Calculated properties

Task: estimate the r2SCAN+rVV10 result for C9H9NNaO7PS (No. 2).
Answer: mean Bader basin volume V_Bader of S 26.8 Å^3

Task: estimate the r²SCAN result for Mg6CdO7 (No. 166) (temperature: 300).
Answer: isotopically pure average lattice thermal conductivity at 300 K (r2SCAN, BTE) 15.67 W/mK, Γ_4ph/Γ_total of heat-carrying phonons at 300 K (r2SCAN, BTE) 9.6 % and mean free path above which phonons carry half of the heat at 300 K (Boltzmann transport, r²SCAN) 13.3 nm

Task: estimate the r2SCAN+rVV10 result for Sn(OH)Br (No. 12).
Answer: formation energy per atom -1.08 eV atom⁻¹

Q: What does r2SCAN with HSE06's shift give for amorphous tantalum bismuth oxide (Bi/(Ta+Bi) = 0.14) (remark: a learned potential made the glass)?
A: The calculated Tauc optical gap is 4.489 eV and the refractive index n at λ = 633 nm is 2.142.

Q: What does r²SCAN give for ordered Ta0.5Nb0.5C (No. 194)?
A: The rigidity modulus is 210 GPa and the Young's modulus is 518 GPa.

Q: What does r²SCAN give for L21 MnRh2Al?
A: The softest optical mode frequency at q = 0 (negative if unstable) is 198.2 cm⁻¹.

Task: estimate the r2SCAN+U result for SrCoRhO6 (No. 1).
Answer: E_above_hull 84 meV/atom and theoretical density 4.90 g cm⁻³

Q: What does PET-OMAD-S (machine-learned potential) give for Cd3BeS3Te (No. 160)?
A: The elastic stiffness c44 is 18.80 GPa, the ν (Hill average) is 0.341, the longitudinal sound speed in the polycrystalline material is 4.181 km/s, the vt (polycrystal) is 2.054 km/s and the Debye temperature (elastic) is 239.1 K.

Task: estimate the r2SCAN+rVV10 result for P2Se7 (No. 2).
Answer: average volume per atom 27.2 A^3/atom

Q: What does r²SCAN give for La3Mg9Ag2 (No. 71)?
A: The 5d-projected local density of states at the Fermi level per eV per lanthanum atom is 1.71, the 4f-projected local density of states at the Fermi level per eV per lanthanum atom is 0.13 and the 4d-projected local density of states at the Fermi level per eV per silver atom is 0.047.

Q: What does r²SCAN give for neutral Nb_i in NiNbGe2 (No. 129) (32-atom supercell, referenced to the pure elements) (remark: doubtful)?
A: The formation energy E_f is 4.51 eV.

Task: estimate the r²SCAN result for Hf3Ru3GeAs2 (No. 189).
Answer: principal EFG component Vzz at the Hf site -12.1 ×10²¹ V/m², Hf-site field-gradient asymmetry parameter 0.28, absolute value of the nuclear quadrupole coupling constant of hafnium 989 MHz, highest NQR transition frequency for Hf 210 MHz, principal EFG component Vzz at the Ru site -4.87 ×10²¹ V/m² and Ru-site field-gradient asymmetry parameter 0.16